Zr2Pd2Sn (P4/mbm) by r²SCAN -> interband part of Im ε(ω) at a photon energy of 3 eV 17, interband part of Im ε(ω) at a photon energy of 5 eV 9.6
Nb4Sr3O12 (No. 204) by r²SCAN -> interband part of Im ε(ω) at a photon energy of 3 eV 0.04, interband part of Im ε(ω) at a photon energy of 5 eV 4.6
SnHgSe (No. 156) by r2SCAN+rVV10 -> interband part of Im ε(ω) at a photon energy of 3 eV 23, interband part of Im ε(ω) at a photon energy of 5 eV 5.2
SnRu3Sc2 (No. 65) by r²SCAN -> interband part of Im ε(ω) at a photon energy of 0.5 eV 37, interband part of Im ε(ω) at a photon energy of 0.75 eV 28, interband part of Im ε(ω) at a photon energy of 1 eV 24, interband part of Im ε(ω) at a photon energy of 1.25 eV 13, interband part of Im ε(ω) at a photon energy of 1.5 eV 8.9, interband part of Im ε(ω) at a photon energy of 2 eV 14
ZnRh7 (No. 225) by r²SCAN -> interband part of Im ε(ω) at a photon energy of 0.5 eV 170, interband part of Im ε(ω) at a photon energy of 0.75 eV 84, interband part of Im ε(ω) at a photon energy of 1 eV 62, interband part of Im ε(ω) at a photon energy of 1.25 eV 52, interband part of Im ε(ω) at a photon energy of 1.5 eV 39, interband part of Im ε(ω) at a photon energy of 2 eV 20
NiVTa (No. 74) by r²SCAN -> interband part of Im ε(ω) at a photon energy of 0.5 eV 101, interband part of Im ε(ω) at a photon energy of 0.75 eV 64, interband part of Im ε(ω) at a photon energy of 1 eV 48, interband part of Im ε(ω) at a photon energy of 1.25 eV 44, interband part of Im ε(ω) at a photon energy of 1.5 eV 36, interband part of Im ε(ω) at a photon energy of 2 eV 26
Zr3La (No. 123) by r²SCAN -> interband part of Im ε(ω) at a photon energy of 0.5 eV 74, interband part of Im ε(ω) at a photon energy of 0.75 eV 46, interband part of Im ε(ω) at a photon energy of 1 eV 48, interband part of Im ε(ω) at a photon energy of 1.25 eV 49, interband part of Im ε(ω) at a photon energy of 1.5 eV 39, interband part of Im ε(ω) at a photon energy of 2 eV 21
InRh5Sc2Si2 (No. 127) by r²SCAN -> interband part of Im ε(ω) at a photon energy of 0.5 eV 50, interband part of Im ε(ω) at a photon energy of 0.75 eV 37, interband part of Im ε(ω) at a photon energy of 1 eV 30, interband part of Im ε(ω) at a photon energy of 1.25 eV 26, interband part of Im ε(ω) at a photon energy of 1.5 eV 20, interband part of Im ε(ω) at a photon energy of 2 eV 18
Y2Pd3ZnGa4 (P-4m2) by r²SCAN -> interband part of Im ε(ω) at a photon energy of 3 eV 7.0, interband part of Im ε(ω) at a photon energy of 5 eV 7.0
Sc3Zr (P63/mmc) by r²SCAN -> interband part of Im ε(ω) at a photon energy of 0.5 eV 55, interband part of Im ε(ω) at a photon energy of 0.75 eV 28, interband part of Im ε(ω) at a photon energy of 1 eV 24, interband part of Im ε(ω) at a photon energy of 1.25 eV 26, interband part of Im ε(ω) at a photon energy of 1.5 eV 24, interband part of Im ε(ω) at a photon energy of 2 eV 24
Sn3Y8AsTe4 (No. 166) by r2SCAN+rVV10 -> interband part of Im ε(ω) at a photon energy of 0.5 eV 2.6, interband part of Im ε(ω) at a photon energy of 0.75 eV 5.8, interband part of Im ε(ω) at a photon energy of 1 eV 8.1, interband part of Im ε(ω) at a photon energy of 1.25 eV 12, interband part of Im ε(ω) at a photon energy of 1.5 eV 12, interband part of Im ε(ω) at a photon energy of 2 eV 11
Ni2ScB2C (No. 139) by r²SCAN -> interband part of Im ε(ω) at a photon energy of 3 eV 12, interband part of Im ε(ω) at a photon energy of 5 eV 8.1
ScY3Te4 (No. 65) by r2SCAN+rVV10 -> interband part of Im ε(ω) at a photon energy of 3 eV 2.6, interband part of Im ε(ω) at a photon energy of 5 eV 9.0
AuPd8La3 (No. 160) by r²SCAN -> interband part of Im ε(ω) at a photon energy of 3 eV 16, interband part of Im ε(ω) at a photon energy of 5 eV 8.6
Hf2PS (R3m) by r²SCAN -> interband part of Im ε(ω) at a photon energy of 0.5 eV 36, interband part of Im ε(ω) at a photon energy of 0.75 eV 37, interband part of Im ε(ω) at a photon energy of 1 eV 35, interband part of Im ε(ω) at a photon energy of 1.25 eV 26, interband part of Im ε(ω) at a photon energy of 1.5 eV 27, interband part of Im ε(ω) at a photon energy of 2 eV 22
Zn5Cu4Zr (No. 123) by r²SCAN -> interband part of Im ε(ω) at a photon energy of 0.5 eV 114, interband part of Im ε(ω) at a photon energy of 0.75 eV 67, interband part of Im ε(ω) at a photon energy of 1 eV 34, interband part of Im ε(ω) at a photon energy of 1.25 eV 17, interband part of Im ε(ω) at a photon energy of 1.5 eV 9.4, interband part of Im ε(ω) at a photon energy of 2 eV 5.9